Calculated properties

FeO₄Os in P4̄2₁m; r2SCAN+U; computed least direct gap 0.42 eV
1T-PtS₂ in P3̄m1, Cl_S center, growth conditions giving the lowest defect formation energy; r2SCAN+rVV10 with HSE06 band edges; formation energy with Fermi level at valence band top (charge +1) 0.79 eV; formation energy with Fermi level at valence band top (charge 0) 1.47 eV; formation energy with Fermi level at valence band top (charge -1) 3.03 eV
SrNH in Pnma; GW (G0W0 from r2SCAN); computed band gap 3.87 eV
Heusler-type Mn₃Si; HSE06+D3; spin moment of Mn 4.09 μB; vs lab value: ordered moment 2 μB (Heusler type, for Mn, Mn I site, approximate)
Co₂IrNb in P4/mmm; r2SCAN; sizes of spin moments (with spin-orbit coupling, Nb) 0.29 μB; sizes of spin moments (with spin-orbit coupling, Co) 1.07 μB; net spin moment (with spin-orbit coupling) 1.61 μB per formula unit
Mo₃Rh₄ in Immm; r2SCAN; unscreened plasma energy of free electrons 6.25 eV; least unscreened plasma energy over polarisations 4.21 eV; lowest plasmon 10.07 eV; plasmonic quality −ε1/ε2 at 633 nm 0.21; sunlight absorbed by an opaque piece 29 %; daylight through a 10 nm film 9 %
AgAu₈Ga₂ in C2/m; r2SCAN; interband ε2 (3 eV) 7.1; interband ε2 (5 eV) 5.0
MnS₂Se₂TiV(0 0 1) surface in Cm, top layer Se, then V, from the bulk band edges; r2SCAN; surface ionization energy 5.53 eV